TaAsP (space group P-1) was studied in GGA-PBEsol, where its unit cell volume (Z = 2) equals 100.1 Å³. Within GGA-PBEsol, Ni3Sr2 (space group Immm) is found to have a unit cell volume of 194.7 Å³ and a number of atoms in the cell of 10. VFeInBr6 (space group P312) was studied in r²SCAN (remark: not the ground state), where its unit cell volume equals 266.8 Å³, its number of atoms in the cell equals 9 and its volume per atom equals 29.65 Å³. CoZnS2 (space group P3m1) was studied in r²SCAN+rVV10, where its unit cell volume (4 atoms) equals 74.72 Å³ and its volume per atom equals 18.68 Å³. Within r²SCAN, Pt2ScSr (space group R-3m) is found to have a unit cell volume (hexagonal axes, 12 atoms) of 284.6 Å³. Within GGA-PBEsol, rock-salt NbN is found to have a unit cell volume (Z = 4) of 83.90 Å³. Zr3HfC3N (space group C2/m) was studied in GGA-PBE, where its unit cell volume equals 203.3 Å³ and its number of formula units Z equals 2. WSe3 (space group P6/mmm) was studied in GGA-PBE, where its unit cell volume equals 393.9 Å³, its number of formula units Z equals 3 and its volume per atom equals 32.82 Å³. SnInZn6 (space group P-6m2) was studied in r²SCAN+D3(BJ), where its unit cell volume (Z = 1) equals 138.0 Å³. Within GGA-PBEsol, cubic perovskite CuRbF3 is found to have a unit cell volume of 66.63 Å³ and a number of formula units Z of 1. PtTiGeSi (space group Pm) was studied in GGA-PBEsol, where its unit cell volume equals 123.7 Å³ and its number of formula units Z equals 2. Ni2Cu2TeO6 (space group C2/m) was studied in HSE, where its unit cell volume (22 atoms) equals 249.7 Å³. Within GGA-PBEsol, AlCuPtSc (space group F-43m) is found to have a unit cell volume (Z = 4) of 242.2 Å³. W2MoSeS3Te2 (space group Cm) was studied in rev-vdW-DF2, where its unit cell volume equals 374.8 Å³ and its number of atoms in the cell equals 18. Within r²SCAN+U, perovskite MnErO3 is found to have a unit cell volume of 222.4 Å³ and a number of formula units Z of 4. Within PET-OMat-S (machine-learned potential), Ca2Cs4TeS3 (space group Cm) is found to have a unit cell volume of 841.2 Å³, a number of atoms in the cell of 20 and a volume per atom of 42.06 Å³. BaTeF6 (space group R-3) was studied in r²SCAN+rVV10, where its unit cell volume (hexagonal axes, 24 atoms) equals 355.0 Å³. In5PSb4 (space group I-4) was studied in vdW-DF-cx, where its unit cell volume equals 666.4 Å³ and its number of formula units Z equals 2. ZnNa2S2 (space group P42/mcm) was studied in HSE, where its unit cell volume (10 atoms) equals 209.5 Å³ and its volume per atom equals 20.95 Å³. In3AgSb2Te2 (space group P-4m2) was studied in r²SCAN+rVV10, where its unit cell volume equals 272.6 Å³ and its number of atoms in the cell equals 8. PdRaI6 (space group R-3m) was studied in r²SCAN, where its unit cell volume (hexagonal axes, Z = 3) equals 963.1 Å³ and its volume per atom equals 40.13 Å³. Within r²SCAN, AlTiCu2 (space group I4/mmm) is found to have a unit cell volume (Z = 4) of 216.0 Å³ and a volume per atom of 13.50 Å³. GaFe3Mn3P (space group P-4m2) was studied in GGA-PBEsol, where its unit cell volume (8 atoms) equals 89.42 Å³. Mn2NCl (space group P-3m1) was studied in r²SCAN+U+rVV10, where its unit cell volume equals 135.5 Å³ and its number of formula units Z equals 2.